Computed values

Crystal; Space group; Method; Result
ZrNb₄Mn₅; P4/mmm, #123; r²SCAN; site moments (Zr) -0.67 μB
Ag₃Cr₂TiSe₆; C2/m, #12; r²SCAN; "site moments (Cr) 2.85 μB; site moments (Ti) -0.74 μB"
MnNi₅Zn₄; P4/mmm, #123; r²SCAN; site moments (Mn) 3.66 μB
VCo₉Al₂; P4/mmm, #123; r²SCAN; "site moments (V) -1.35 μB; site moments (Al) -0.07 μB"
YAm₂O₆; Immm, #71; r²SCAN; site moments (Am) 4.58 μB
K2CeInBr8; P2/m; r2SCAN+U; site moments (Ce) 1.01 μB
Y₂NiRh₃; P6₃/mmc, #194; r²SCAN; "site moments (Y) -0.05 μB; site moments (Ni) 0.55 μB; site moments (Rh) 0.19 μB"
Tl₃Mn₂VSe₆; C2/m, #12; r²SCAN; "site moments (Mn) 4.05 μB; site moments (V) 2.02 μB"
Rb₃Ce₃CrSe₈; R3̄m, #166; r2SCAN+rVV10; "site moments (Ce) 0.74 μB; site moments (Cr) 3.03 μB"
Ti₂PdCuGa₂; P6̄m2, #187; r²SCAN; "site moments (Ti) 0.65 μB; site moments (Pd) 0.05 μB; site moments (Cu) 0.06 μB"